First-principles data

crystal	symmetry	case	theory	charge gap of the paramagnetic DMFT solution [eV]	mass enhancement m*/m from DFT+DMFT	Sommerfeld parameter γ per f.u. in dynamical mean-field theory (DMFT) [mJ/(mol K²)]	local magnetic moment at long times in dynamical mean-field theory [μ_B]	max. local √⟨m_z²⟩ (DMFT) [μ_B]
WMn₂Al₂Si₄	I4/mmm, #139	double counting: fixed, bands: pbesol, kelvin: 600	PBEsol+DMFT at 600 K with a fixed double counting, paramagnetic	0.0	1.43	9.7	0.27	1.80